Task: estimate the r²SCAN+U result for NaCoZr2F11 [C2/m].
Answer: Na-site V_zz 1.79 ×10²¹ V/m², (V_xx − V_yy)/V_zz at the Na site 0.08, magnitude of the Na quadrupole coupling constant 4.51 MHz, max. NQR freq. (Na) 2.26 MHz, Co-site V_zz -9.23 ×10²¹ V/m² and (V_xx − V_yy)/V_zz at the Co site 0.31

Q: What does r²SCAN+rVV10 give for the tetragonal Gd2BiO2(103)/tetragonal Y2BiO2(103) interface?
A: The work of separation per unit area is 2.00 J/m^2, the shortest interfacial contact distance is 2.21 Å and the work function difference (film minus the substrate) is 0.168 eV.

Q: What does GGA-PBEsol give for MgCu4Sn [F-43m]?
A: The wavenumber of the lowest-lying optical phonon at the Brillouin zone centre (negative if imaginary) is 74.14 1/cm.

Q: What does r²SCAN give for In2WO6 [P4_2/mnm, no. 136] (for T = 300 K)?
A: The cubic force at classical thermal amplitudes (% of harmonic) is 15, the four-phonon percentage of the total scattering rate of heat-carrying phonons is 6 and the wave-like tunneling share of κ_L in percent is 4.

Task: estimate the r²SCAN+rVV10 result for the 237Np Mössbauer spectrum of Rb3Mg2NpSe6 [C2/m, no. 12].
Answer: chemical isomer shift of neptunium with respect to NpAl2 -14 mm/s

Task: estimate the r²SCAN result for Ba3SmRhO6 [R-3c] (remark: 4f levels left out).
Answer: energy above the convex hull 0.0 meV/atom and density 7.02 g/cm³

Q: What does r²SCAN with HSE06 band edges give for a N-on-Si substitution (NSi) in Ir3Si5 [P2_1/c, no. 14] (4e site (0.45, 0.22, 0.31))?
A: The (-/2-) level relative to the valence band maximum is 1.20 eV, the (-/2-) level's depth below the conduction band minimum is 0.30 eV, the (2-/3-) level relative to the valence band maximum is 1.29 eV and the (2-/3-) level's depth below the conduction band minimum is 0.21 eV.

Task: estimate the GGA-PBEsol result for TaP (tantalum monophosphide) [Fm-3m, no. 225].
Answer: mean atomic volume 15.7 Å³ per atom